Computed values

monoclinic Tl3Bi2NpS6 (C2/m, #12)
functional: r²SCAN+rVV10
nearest-neighbour bond length d(Bi–S): 2.82 Å
nearest-neighbour bond length d(Np–S): 2.82 Å
nearest-neighbour bond length d(Tl–S): 3.19 Å

Li2Sr8B20O36(B2O5)(OH)2 (P-1)
functional: r2SCAN
nearest-neighbour bond length d(H–O): 0.96 Å
nearest-neighbour bond length d(B–O): 1.33 Å
nearest-neighbour bond length d(Li–O): 1.91 Å
nearest-neighbour bond length d(Sr–O): 2.50 Å

cubic Cu3V4O12 (Im-3, #204)
functional: r²SCAN+U
nearest-neighbour bond length d(V–O): 1.89 Å
nearest-neighbour bond length d(Cu–O): 1.95 Å